With r²SCAN+rVV10, we obtain for GdO(IO3) [Pca2_1] an in-plane electron effective mass of 0.66 m₀, a DOS effective mass md* of the conduction band of 1.3 m₀, a conduction-band effective DOS at room temperature of 3.7e+19 cm^-3, a splitting between the lowest CB and the next like-spin CB of 0.18 eV, an effective mass (holes) of 2.5 m₀ and an in-plane hole effective mass of 1.6 m₀.
Calculations on CdPuCl6 [C2/m] with r²SCAN+rVV10 yield an in-plane electron effective mass of 7.7 m₀, a DOS effective mass md* of the conduction band of 8.3 m₀, a conduction-band effective DOS at room temperature of 6e+20 cm^-3, a splitting between the lowest CB and the next like-spin CB of 0.19 eV, a spin splitting between the conduction band edges of 1.08 eV and an effective mass (holes) of 2.8 m₀.
With r²SCAN+U+rVV10, we obtain for NiNCl2 [C2/m] an in-plane electron effective mass of 3.1 m₀, a DOS effective mass md* of the conduction band of 14 m₀, a conduction-band effective DOS at room temperature of 1.3e+21 cm^-3, a splitting between the lowest CB and the next like-spin CB of 0.00 eV, a spin splitting between the conduction band edges of 2.16 eV and an effective mass (holes) of 2.4 m₀.
Calculations on C3H4KN7O [P2_1] with r²SCAN+rVV10 yield an in-plane electron effective mass of 6.2 m₀, a DOS effective mass md* of the conduction band of 5.2 m₀, a conduction-band effective DOS at room temperature of 2.9e+20 cm^-3, an energy separation to the next conduction band of 0.00 eV, an effective mass (holes) of 7.0 m₀ and an in-plane hole effective mass of 10 m₀.
Calculations on LiPb2BiO4 [Pmmn] with r²SCAN+rVV10 yield an in-plane electron effective mass of 0.60 m₀, a DOS effective mass md* of the conduction band of 0.71 m₀, a conduction-band effective DOS at room temperature of 1.5e+19 cm^-3, an energy separation to the next conduction band of 0.48 eV, an effective mass (holes) of 2.0 m₀ and an in-plane hole effective mass of 2.4 m₀.
Calculations on C4H14Br4N2Pd [P2_1/c] with r²SCAN+rVV10 yield an in-plane electron effective mass of 0.92 m₀, a DOS effective mass md* of the conduction band of 5.3 m₀, a conduction-band effective DOS at room temperature of 3e+20 cm^-3, an energy separation to the next conduction band of 0.00 eV, an effective mass (holes) of 0.99 m₀ and an in-plane hole effective mass of 0.67 m₀.
Calculations on C8H12CuN4O6V2 [P21/c] with r²SCAN+rVV10 yield an in-plane electron effective mass of 46 m₀, a DOS effective mass md* of the conduction band of 16 m₀, a conduction-band effective DOS at room temperature of 1.6e+21 cm^-3, a splitting between the lowest CB and the next like-spin CB of 0.00 eV, a spin splitting between the conduction band edges of 0.18 eV and a hole density-of-states effective mass of 12 m₀.